[r²SCAN+rVV10] monoclinic Ba2ZnO3(001) on top of cubic GaAs(100): work of separation = 1.12 J/m², shortest distance across = 1.85 Å, interface dipole = -2.19 eV
[r2SCAN meta-GGA] Sc4Ni2PdZn (R-3m, #166): shear modulus = 34.6 GPa, Young's modulus = 93.8 GPa, Poisson ratio = 0.36, density = 5.77 g/cm³, hydrostatic bulk modulus = 108 GPa, universal anisotropy index = 0.39
[r2SCAN meta-GGA] SrAg9Bi2 (R-3m, #166): mean Bader basin volume (Sr) = 19.7 Å³, mean Bader basin volume (Ag) = 20.0 Å³, mean Bader basin volume (Bi) = 28.7 Å³
[PBEsol + spin-orbit coupling] Li2IrSi3 (P63/mmc, #194): resistivity rise at 300 K = 0.40 % per K, resistivity at 77 K = 3.8 μΩ cm, current weighted mean free path at 300 K = 5.5 nm, Drude lifetime at 300 K = 8.9 fs, electronic thermal conductivity by Wiedemann Franz at 300 K = 21 W/(m K), plasma energy = 3.9 eV
[r2SCAN meta-GGA] La4Lu (R-3m, #166), at p = 2 GPa: density of states within about 0.2 eV of the Fermi level = 1.515 states/eV per atom
[HSE06 hybrid DFT] RbTlPdCl4 (Pmmm, #47): calculated band gap = 2.68 eV
[r²SCAN+rVV10] Fd-3m HfMo2(110) on C2/m Zn2V2O7(021) (remark: this method failed a lab check: work of separation): work of separation = 3.13 J/m²
[HSE06 hybrid DFT] Sr5N2Se2 (C2/m, #12), at p = 2 GPa: mean electron effective mass = 0.28 m_e
[OFR2] BaAuSi2Ge (I4mm, #107): formation energy = -0.42 eV/atom
[r2SCAN meta-GGA] M-GdNbO4, 300 K: frequency below which heat is carried (50%) = 67 cm-1, frequency below which heat is carried (90%) = 295 cm-1
[r2SCAN meta-GGA] La2AgSn (P21/m, #11): elastic constant (C44) = 37.1 GPa, elastic constant (C55) = 18.2 GPa, elastic constant (C66) = 27.7 GPa, elastic constant (C15) = 3.7 GPa, elastic constant (C25) = -1.5 GPa, elastic constant (C35) = -1.1 GPa
[r2SCAN meta-GGA] Ga4N3P (R3m, #160), (11-20) facet, 6.7 Å thick film: mean distance to the nearest neighbour = 1.941 Å, distance between the film's outermost nuclei = 6.441 Å, shortest distance between two atoms = 1.851 Å
[r2SCAN meta-GGA] NiPu2O8 (C2/m): electron density of states mass = 1.3 m_e, effective density of conduction states at 300 K = 3.5e+19 per cm³, distance to the next conduction band of its spin = 0.24 eV, distance to the conduction bottom of the other spin = 0.52 eV, hole mass = 2.6 m_e, hole density of states mass = 1.7 m_e
[r²SCAN+rVV10] Cs3Zr7BCl20 (R-3c, #167): energy above hull = 1 meV/atom, cohesive energy = 4.71 eV/atom, density = 3.64 g/cm³
[r2SCAN meta-GGA] pyrochlore Bi2Pt2O7: mean Bader charge (Bi) = 1.99 e, mean Bader charge (Pt) = 1.64 e, mean Bader charge (O) = -1.04 e
[r2SCAN meta-GGA] Zr15MnSi16 (C2, #5), Mn as a dilute alloying solute: heat of solution of the dopant = 0.45 eV, change of volume by one atom of the dopant = -4.0 Å³, binding energy of the dopant with a vacancy = 0.17 eV
[PET-MAD-S 1.6 (machine-learned potential)] MgZn2SSe2 (Cmc21, #36): bulk modulus = 60 GPa
[r2SCAN meta-GGA] monoclinic ErO(OH), (10-1) facet, outermost layer H, subsurface O: outer atoms move out from slab middle (H) = 0.09 Å
[MACE-MPA-0 (machine-learned potential)] HfNbSiN (R3m, #160): lowest optical phonon at the zone centre (negative if imaginary) = 88.53 cm⁻¹
[r2SCAN meta-GGA] Er3Si5 on AlGaAs2(001): interface energy = -0.0368 J/m²
[HSE06 + spin-orbit coupling] SrAg4Sb2 (R-3m, #166), CB electrons: highest power factor over relaxation time (300 K) = 4.0 ×10¹⁰ W/(m K² s), highest power factor over relaxation time (600 K) = 13 ×10¹⁰ W/(m K² s), highest power factor over relaxation time (900 K) = 22 ×10¹⁰ W/(m K² s)
[HSE06 hybrid DFT] Cu2CdSiO4 (I-4, #82): calculated band gap = 0.94 eV
[r²SCAN+U+rVV10] libethenite-type Co2(PO4)(OH): volume = 11.1 Å³/atom
[vdW-DF-C09] NaSr2SbO (P4/mmm, #123): lowest optical phonon at the zone centre (negative if imaginary) = 82.68 cm⁻¹
[r²SCAN+rVV10] Ba3Al2As4 (Pnma, #62): formation energy = -1.19 eV/atom
[r2SCAN meta-GGA] eta-TiNi3 (P63/mmc, #194), (0001) facet, 6.2 Å thick film: mean distance to the nearest neighbour = 2.478 Å, distance between the film's outermost nuclei = 4.047 Å, shortest distance between two atoms = 2.465 Å
[r²SCAN+rVV10] Ta(110) bonded to tugarinovite-type MoO2(−101) (remark: this method failed its lab check): work of separation = 4.02 J/m², work of adhesion (at most twice the metal's surface energy) = 4.02 J/m², contact angle = 66 degrees
[r2SCAN meta-GGA] Ag4Au8Sb (Pmm2, #25), antimony-121 Mössbauer spectra: isomer shift against InSb (Sb) = -2.70 mm/s, quadrupole coupling (Sb) = 2.37 mm/s, field gradient Vzz (Sb) = -5.40 ×10²¹ V/m², field gradient's asymmetry (Sb) = 0.12
[r2SCAN meta-GGA] Zr9S (Fddd, #70), (102) facet: surface energy = 1.64 J/m2
[r²SCAN+rVV10 with HSE06 band edges] AgCd2AlTe4 (I-42m, #121), cadmium antisite on the silver site (Cd(Ag)), Δμ at the growth limit of lowest defect ΔHf: formation energy with Fermi level in mid gap = 0.32 eV
[RPA, on RPBE's structures] Tb3Ni6Al2 (Im-3m, #229), (110) facet: adsorption energy of CO in the RPA = -1.61 eV
[r²SCAN+rVV10] Rb2KSn2Cl7 (C2/m, #12): energy above hull = 76 meV/atom, cohesive energy = 3.27 eV/atom, density = 2.84 g/cm³, formation energy with spin-orbit coupling = -1.709 eV/atom